At the r2SCAN level, Y3Co2Ge7 (Cmmm) shows a cell volume of 434.9 Å³, a number of formula units Z of 2 and a volume per atom of 18.12 Å³.